Calculated properties

| Formula | Space group | Functional | Shear modulus [GPa] | Tensile modulus [GPa] | Poisson ratio (ν) | Mass density [g/cc] | Incompressibility K [GPa] | Universal anisotropy index (5G_V/G_R + K_V/K_R − 6) |
|---|---|---|---|---|---|---|---|---|
| PrIr2Ge2 | P4/nmm | r²SCAN | 59.1 | 159 | 0.34 | 12.1 | 167 | 0.08 |
| BaIrAl2 | Cmcm | r²SCAN | 33.8 | 86.4 | 0.28 | 6.63 | 61.7 | 1.5 |